Simulation summary

Ba2 O4 Ta1 (space group Pnma, orthorhombic); r2SCAN (remark: only rough, in a semimetal); intermediate-to-maximum principal plasma frequency ratio 0.88
NaTa2CN2 (space group P-3m1); r2SCAN; intermediate-to-maximum principal plasma frequency ratio 1; solar absorption efficiency of a flat surface 57 %; visible light transmittance of a film 10 nm thick 36 %; negative of the ratio of the real to the imaginary part of the permittivity at 633 nm 0.00; spectral reflectance at 633 nm 49 %; 633 nm reflectivity contrast between light polarizations 7 points
RhAuBi4 (space group P4/mmm); r2SCAN+rVV10; intermediate-to-maximum principal plasma frequency ratio 1; solar absorption efficiency of a flat surface 35 %; visible light transmittance of a film 10 nm thick 20 %; negative of the ratio of the real to the imaginary part of the permittivity at 633 nm 0.19; spectral reflectance at 633 nm 61 %; 633 nm reflectivity contrast between light polarizations 1 points
Cs1 Ge2 I6 (space group Fm-3m, cubic); r2SCAN; intermediate-to-maximum principal plasma frequency ratio 1; solar absorption efficiency of a flat surface 67 %; visible light transmittance of a film 200 nm thick 0.00 %; negative of the ratio of the real to the imaginary part of the permittivity at 555 nm 0.00; spectral reflectance at 555 nm 42 %; 555 nm reflectivity contrast between light polarizations 0 points
Bi2 Ra1 Zn1 (space group I4/mmm, tetragonal); r2SCAN+rVV10; intermediate-to-maximum principal plasma frequency ratio 1; solar absorption efficiency of a flat surface 51 %; visible light transmittance of a film 10 nm thick 33.6 %
Al2 Ge1 Ni2 Si1 (space group Pnma, orthorhombic); r2SCAN; intermediate-to-maximum principal plasma frequency ratio 0.84; solar absorption efficiency of a flat surface 37 %; visible light transmittance of a film 10 nm thick 45 %; negative of the ratio of the real to the imaginary part of the permittivity at 800 nm 2.30; spectral reflectance at 800 nm 81 %; 800 nm reflectivity contrast between light polarizations 1 points